Within CHGNet 0.3.0 (machine-learned potential), SrTiO3 (space group Imma) is found to have a volume of the unit cell (20 atoms) of 245.1 Å³ and a volume per atom of 12.26 Å³.

Rb2SeCl4I2 (space group I4/mmm) was studied in BLYP, where its volume of the unit cell equals 699.6 Å³, its number of atoms in the cell equals 18 and its volume per atom equals 38.87 Å³.

CSiO4 (space group P-3m1) was studied in DFT-PBE, where its volume of the unit cell (12 atoms) equals 169.4 Å³ and its volume per atom equals 14.12 Å³.

Pb3Mg2Se2Te3 (space group Imm2) was studied in DFT-r2SCAN, where its volume of the unit cell (20 atoms) equals 590.4 Å³ and its volume per atom equals 29.52 Å³.

Li2Pb2WO6 (space group P-3) was studied in r2SCAN+rVV10, where its volume of the unit cell equals 162.6 Å³ and its number of atoms in the cell equals 11.

Within r2SCAN+D3(BJ), Sb4As2TeS3 (space group Cm) is found to have a volume of the unit cell of 520.9 Å³ and a number of formula units Z of 2.

Within DFT-PBEsol, KZnLuH6 (space group P3m1) is found to have a volume of the unit cell (9 atoms) of 89.01 Å³ and a volume per atom of 9.890 Å³.

Within DFT-r2SCAN, Sr2Ti2As2OF2 (space group I4/mmm) is found to have a volume of the unit cell (18 atoms) of 319.7 Å³.

Sn2ZnF6 (space group Immm) was studied in DFT-PBEsol, where its volume of the unit cell equals 267.1 Å³ and its number of formula units Z equals 2.

Within DFT-r2SCAN, PdCd (space group Pnma) is found to have a volume of the unit cell of 136.1 Å³ and a number of formula units Z of 4.

Within DFT-PBE, KScZr2O6 (space group Amm2) is found to have a volume of the unit cell (20 atoms) of 288.6 Å³.

Within r2SCAN+rVV10, Nd2Te3 (space group Pnma) is found to have a volume of the unit cell of 649.8 Å³ and a number of formula units Z of 4.